InAsS4 in I-4
functional: r²SCAN+rVV10
bulk modulus B: 23 GPa

TiSi3C4 in R3m
functional: PET-OMat-S (machine-learned potential)
bulk modulus B: 189 GPa

TaIr5Al4 in P4/mmm
functional: DFT-r2SCAN
bulk modulus B: 263 GPa

Ca2HfTaAs4 in P2/m
functional: DFT-r2SCAN
bulk modulus B: 85 GPa

BaSr3Au4 in Im-3m
functional: DFT-r2SCAN
bulk modulus B: 42 GPa

MnAlIrO6 in P-31c
functional: r²SCAN+U
bulk modulus B: 164 GPa

ZnAlON in Pmc21
functional: DFT-r2SCAN
bulk modulus B: 172 GPa

FeIr3 in Pmmm
functional: DFT-r2SCAN
bulk modulus B: 306 GPa

VPd8 in I4/mmm
functional: DFT-r2SCAN
bulk modulus B: 181 GPa

Fe3Ni3Pt2 in Pmmm
functional: DFT-r2SCAN
bulk modulus B: 209 GPa

Sc5Pd2Ga5 in Immm
functional: DFT-r2SCAN
bulk modulus B: 97 GPa

Cu2ZnAlS4 in I-42m
functional: DFT-r2SCAN
bulk modulus B: 84 GPa